Computed values

AM05 run on Bi₂Ca₂SSr₂ (I4/mmm), -4.5% [001] uniaxial strain finished: V/N = 32.3 Å³/atom
r²SCAN run on Ga₃La₃Zn₂ (Cmcm) finished: unscreened Drude plasma frequency ħω_p = 1.60 eV, minimum unscreened plasma energy over polarizations = 1.40 eV, lowest-energy plasmon = 12.69 eV, solar absorptance of an opaque sample = 42 %, visible light transmittance of a 10 nm film = 18 %, hyperbolic window width = 0.00 eV
r²SCAN run on AgAsSeS (Pm), (100) surface, ending in S over As and, on the other side, ending in Ag over Se finished: surface energy γ̄ (mean of top and bottom surfaces) = 0.27 J m-2, average tensile surface stress (τ11 + τ22)/2 = -0.4 N/m
r²SCAN+U run on CrIn₂O₈Pu (Cmmm) finished: V/N = 12.3 Å³/atom
r²SCAN with spin–orbit coupling run on Te₃Y₂ (R3̄m) finished: electronic band gap at the r2SCAN+SOC level = 1.03 eV
PET-MAD-S 1.6 (machine-learned potential) run on MgHgS2 (P3m1) finished: bulk modulus K = 56 GPa
r²SCAN+rVV10 run on K₂Te₃Zr (P2₁/c) finished: mean Bader atomic volume of potassium = 23.2 Å³, mean Bader atomic volume of zirconium = 15.3 Å³, mean Bader atomic volume of tellurium = 50.6 Å³
HSE12 run on InZn₂ (Cmcm) finished: density of states within about 0.2 eV of the Fermi energy = 0.265 states/eV per atom
r²SCAN+U run on FMnO (C2) finished: V/N = 10.8 Å³/atom
r²SCAN run on ScGe (Cmcm) finished: C11 = 172 GPa, C12 = 41.1 GPa, C13 = 81.6 GPa, C22 = 224 GPa, C23 = 25.4 GPa, C33 = 185 GPa
r²SCAN run on YFe2Si2 (I4/mmm) finished: yttrium electric field gradient (Vzz) = -1.19 ×10²¹ V/m², ηQ(Y) = 0.00, iron electric field gradient (Vzz) = -1.03 ×10²¹ V/m², ηQ(Fe) = 0.00, silicon electric field gradient (Vzz) = 1.50 ×10²¹ V/m², ηQ(Si) = 0.00
r²SCAN+D3(BJ)-ATM run on Ti10BC5Si4 (P2/m) finished: density of states within about 0.4 eV of the Fermi energy = 0.319 states/eV per atom
r²SCAN run on monoclinic HfO₂, (111) facet finished: surface energy σ = 1.47 J m-2
SevenNet-0 (machine-learned potential) run on CdLaSn (P6₃/mmc) finished: lowest optical phonon frequency at Γ (imaginary shown as negative) = -50.39 cm-1
r²SCAN+rVV10 run on AlSe (P63/mmc) finished: aluminum electric field gradient (Vzz) = -3.46 ×10²¹ V/m², ηQ(Al) = 0.00, size of the Al NMR quadrupolar coupling CQ = 12.3 MHz, highest-frequency Al NQR line = 3.68 MHz, selenium electric field gradient (Vzz) = -7.66 ×10²¹ V/m², ηQ(Se) = 0.00
r²SCAN run on BCu₂InSe₄ (I4̄) finished: root mean square atomic displacement (Cu, ∥ c, 298 K) = 0.123 angstrom, √⟨u_⊥c²⟩ of Cu at 298 K = 0.128 angstrom, root mean square atomic displacement (In, ∥ c, 298 K) = 0.097 angstrom, √⟨u_⊥c²⟩ of In at 298 K = 0.103 angstrom, root mean square atomic displacement (B, ∥ c, 298 K) = 0.090 angstrom, √⟨u_⊥c²⟩ of B at 298 K = 0.093 angstrom